Computed values

r²SCAN gives V₂W₁₅P₃ [No. 38] a volume of the unit cell (Z = 2) of 609.6 Å³.

r²SCAN+rVV10 predicts that alpha-PbO has a volume of the conventional unit cell of 79.32 Å³ and a number of formula units Z of 2.

r²SCAN gives Sc₂TiN₃ [No. 139] a unit-cell volume of 127.9 Å³ and a number of atoms in the cell of 12.

GGA-PBE gives SrPb [Cmcm] a unit cell volume of 299.4 Å³, a number of atoms in the cell of 8 and a volume per atom of 37.42 Å³.

HSE predicts that Cr₂GeC MAX phase has a conventional cell volume of 98.64 Å³, a number of atoms in the cell of 8 and a volume per atom of 12.33 Å³.

r²SCAN predicts that MgAg₈Au₂ [No. 12] has a unit cell volume (22 atoms) of 382.1 Å³.

GGA-PBEsol predicts that Y₂Sc₂AlInN₆ [No. 10] has a unit-cell volume of 145.4 Å³ and a number of atoms in the cell of 12.

LDA gives Ba2ZrSnO6 [P4/mmm] a unit cell volume (10 atoms) of 138.8 Å³.

AM05 gives NbAl₂ [No. 65] a unit cell volume (12 atoms) of 190.3 Å³.

PET-OMAD-S (machine-learned potential) predicts that Cd₄S₃Se [No. 8] has a unit-cell volume (16 atoms) of 409.1 Å³.

GGA-PBEsol gives cubic inverse perovskite Sr₃SiO a unit-cell volume (Z = 1) of 123.8 Å³.

GGA-PBEsol gives Re₆OsPt [No. 187] a unit cell volume (Z = 1) of 115.4 Å³ and a volume per atom of 14.43 Å³.

r²SCAN+rVV10 predicts that KS₉ [No. 5] has a unit-cell volume of 1056 Å³, a number of atoms in the cell of 40 and a volume per atom of 26.41 Å³.

r²SCAN predicts that FeGaCm₃S₇ [No. 173] has a volume of the conventional unit cell (24 atoms) of 512.9 Å³.

GGA-PBEsol predicts that Cs₂TcF₆ [No. 164] has a unit cell volume (Z = 1) of 164.7 Å³ and a volume per atom of 18.31 Å³.

r²SCAN+D4 predicts that InAsS₄ [No. 82] has a volume of the unit cell of 306.5 Å³, a number of atoms in the cell of 12 and a volume per atom of 25.54 Å³.

r²SCAN+SOC predicts that Ga₃PAsBi [No. 44] has a conventional cell volume (Z = 2) of 295.8 Å³.

r²SCAN gives Sc₃MoN₅ [No. 1] a cell volume (Z = 1) of 111.1 Å³ and a volume per atom of 12.34 Å³.

SCAN predicts that SnGe7 [P3m1] has a conventional cell volume of 195.1 Å³ and a number of formula units Z of 1.

LDA predicts that Rb₂Cs₂PBr [No. 166] has a cell volume (hexagonal axes, 18 atoms) of 801.1 Å³.

SevenNet-0 (machine-learned potential) gives PtAg₂Cu₃ [No. 47] a volume of the unit cell (Z = 1) of 88.00 Å³.

TM predicts that Mg₄Au₄Al₃Ga [No. 215] has a volume of the conventional unit cell of 234.4 Å³ and a number of atoms in the cell of 12.

r²SCAN predicts that ZnCd₅S₄Te₂ [No. 1] has a volume of the conventional unit cell (12 atoms) of 326.2 Å³.

r²SCAN predicts that B₁₄C₁₂N₁₃ [No. 147] has a unit-cell volume (Z = 2) of 741.0 Å³.